First-principles data

| formula | space group | case | functional | remark | result |
|---|---|---|---|---|---|
| triclinic C9H11CdClN6O | P-1 | - | r2SCAN+rVV10 | - | electron density-of-states effective mass 20 m₀; effective density of states at the conduction band edge at 300 K 2.2e+21 cm⁻³; energy difference between the first and second conduction bands 0.00 eV; hole effective mass mh* 30 m₀; valence-band density-of-states effective mass 9.8 m₀; valence band effective density of states Nv at 300 K 7.7e+20 cm⁻³ |
| rhombohedral Ac3K4PuTe8 | R-3m | - | r2SCAN+rVV10 | - | mean atomic volume 39.8 Å3/atom |
| tetragonal Ag3BeF5 | I4/mcm | - | r2SCAN shifted to the HSE06 gap | - | calculated absorption edge offset above Eg 1.01 eV; direct-transition absorption onset at α = 10 × 10⁴ cm⁻¹ 5.49 eV; direct optical absorption coefficient α at λ = 589 nm 0.00 per μm; ideal PCE at 0.5 μm absorber thickness (direct transitions only) 3.0 % |
| rhombohedral ILi2O6Sc | R3 | Li vacancy (V_Li), Wyckoff position 3a (0, 0, 0.49) | r2SCAN with HSE06 band edges | further charges may be stable | trap level Et − Ev (0/-) 1.20 eV; trap depth Ec − Et (0/-) 3.46 eV |
| SrMn(SeO4)2 | R-3 | (2-1-112) surface, ending in 2 O (out of SrMn(SeO4)2) over SrMnSe2O6 (out of SrMn(SeO4)2) and SrMn(SeO4)2, from the bulk band edges | hybrid DFT (HSE06) | - | surface electron affinity 3.85 eV |
| Rb2TlPaTe4 | P2/m | - | r2SCAN+rVV10 shifted to the HSE06 gap | - | calculated absorption edge offset above Eg 0.53 eV; direct-transition absorption onset at α = 10 × 10⁴ cm⁻¹ 2.18 eV; direct optical absorption coefficient α at λ = 589 nm 5.1 per μm; ideal PCE at 0.5 μm absorber thickness (direct transitions only) 18.6 % |
| Sc6Rh7Ga16 | Fm-3m | - | DFT (r2SCAN) | - | bulk elastic modulus 130 GPa |
| Na6CeO5 | I4mm | - | DFT (r2SCAN) | - | vibrational Helmholtz energy A_vib at 50 K 46 meV atom⁻¹; vibrational Helmholtz energy A_vib at 100 K 44 meV atom⁻¹; vibrational Helmholtz energy A_vib at 200 K 32 meV atom⁻¹; vibrational Helmholtz energy A_vib at 298 K 10 meV atom⁻¹; vibrational Helmholtz energy A_vib at 600 K -97 meV atom⁻¹; vibrational Helmholtz energy A_vib at 1000 K -297 meV atom⁻¹ |
| monoclinic CuGaOS | P2_1/c | holes in the valence band | r2SCAN with spin–orbit coupling | The undoped crystal's own electrons and holes change the coefficient by 10 μV/K or more up to 10¹⁹ per cm³ at 600 K and up to 10²⁰ at 900 K, and the second set's often at heavier doping and lower temperature too. Those values, of which some even have their sign reversed, hang on the gap, and on giving electrons and holes the same relaxation time. r2SCAN usually makes a gap too narrow. HSE06 gives these bands a gap of 1.33 eV | absolute Seebeck coefficient S(T = 900 K) at doping level N = 1e+18 cm⁻³ -168 μV/K; absolute Seebeck coefficient S(T = 900 K) at doping level N = 1e+19 cm⁻³ -55 μV/K; absolute Seebeck coefficient S(T = 900 K) at doping level N = 1e+20 cm⁻³ 360 μV/K; absolute Seebeck coefficient S(T = 900 K) at doping level N = 1e+21 cm⁻³ 200 μV/K |
| orthorhombic Ag2CaGa (1 0 0) | Pnma | 3.9 Å thick | MACE-MPA-0 (machine-learned potential) | - | surface energy per unit area 0.73 J m-2 |
| orthorhombic GeRuS | Pmn2_1 | T = 600 K | DFT (r2SCAN) | - | single-grain lattice thermal conductivity κl (a axis, 100 nm grain) 4.2 W m-1 K-1; lattice thermal conductivity κL of an individual 100 nm crystallite along the b axis 5.1 W m-1 K-1; phonon thermal conductivity in the c direction inside one 100 nm grain 5.7 W m-1 K-1 |
| monoclinic C13H8Cl2O | C2/c | - | r2SCAN+rVV10 | - | mean Bader basin volume V_Bader of C 10.4 Å^3; mean Bader basin volume V_Bader of H 5.8 Å^3; mean Bader basin volume V_Bader of O 17.4 Å^3; mean Bader basin volume V_Bader of Cl 30.3 Å^3 |
| Fe2Ni2Ga | R-3m | - | PBEsol+DMFT | - | long-time d-shell moment in the paramagnet (maximum over sites) 2.275 μB; largest equal-time local magnetic moment of any d shell 2.579 μB |
| tetragonal OSZn2 | I-42d | Zn-on-S antisite (Zn_S), growth conditions most conducive to defect formation | r2SCAN with HSE06 band edges | - | formation energy (EF = Eg/2) 1.30 eV |
| orthorhombic O5V2 | Pnma | - | r2SCAN+rVV10 | - | valence-band density-of-states effective mass 3.1 m₀; valence band effective density of states Nv at 300 K 1.4e+20 cm⁻³; E(VB) − E(VB−1) 0.04 eV |
| rhombohedral Ag2Al2Co (11-20) | R3m | 8.4 Å thick | hybrid DFT (HSE06) | doubtful: it includes the strain energy of another functional's geometry | surface energy per unit area 1.02 J m-2 |
| monoclinic AlAuSSe | Cm | - | DFT-PBEsol | - | polycrystalline shear wave velocity 1.930 km s⁻¹; elastic-constant Debye temperature TD 235.2 K |
| Na3ThPu2Se6 | C2/m | - | r2SCAN+rVV10 | - | formation enthalpy -1.78 eV per atom |
| tetragonal LaRu3Ta2 | P4/mmm | - | DFT (r2SCAN) | - | modulus of rigidity 74.9 GPa; Young modulus 196 GPa; ν 0.31; crystallographic density Dx 12.4 g/cm3; K 174 GPa; elastic anisotropy index Aᵁ 0.89 |
| rhombohedral Ba7EuIr2O12 | R32 | - | DFT (r2SCAN) | - | iridium 5d occupation number per atom 6.9; Ir 5d-band center vs. VBM (occupied states) -3.04 eV; oxygen 2p occupation number per atom 5.1; O 2p-band center vs. VBM (occupied states) -3.15 eV |
| tetragonal Br4FU | I4/m | - | r2SCAN+rVV10 shifted to the HSE06 gap | - | long-wavelength limit of the optical refractive index n∞ 1.98; high-frequency relative permittivity 3.92; index of refraction n for 589 nm light 2.09; long-wavelength birefringence 0.428; birefringence at 589 nm 0.535; Abbe coefficient 10 |
| tetragonal Al2ScZn | P4/mmm | - | DFT (r2SCAN) | - | phonon energy ħω below which 50% of the resistivity ρ(77 K) arises 18 meV |
| orthorhombic SiTe | Cmc2_1 | - | r2SCAN with spin–orbit coupling | The undoped crystal's own electrons and holes change the coefficient by 10 μV/K or more up to 10¹⁸ per cm³ at 600 K and up to 10¹⁹ at 900 K, and the second set's often at heavier doping and lower temperature too. Those values, of which some even have their sign reversed, hang on the gap, and on giving electrons and holes the same relaxation time. r2SCAN usually makes a gap too narrow. HSE06 gives these bands a gap of 0.91 eV | Seebeck tensor component Saa at 300 K without doping -782 μV/K; Seebeck tensor component Saa at 600 K without doping -406 μV/K; Seebeck tensor component Saa at 900 K without doping -282 μV/K; thermoelectric power of the undoped crystal parallel to the b axis at 300 K -486 μV/K; thermoelectric power of the undoped crystal parallel to the b axis at 600 K -246 μV/K; thermoelectric power of the undoped crystal parallel to the b axis at 900 K -152 μV/K |
| triclinic C6H12N2O3 | P-1 | - | r2SCAN+rVV10 | - | average partial charge on carbon by Bader partitioning 0.63 e; average partial charge on hydrogen by Bader partitioning 0.23 e; average partial charge on oxygen by Bader partitioning -1.27 e; average partial charge on nitrogen by Bader partitioning -1.33 e |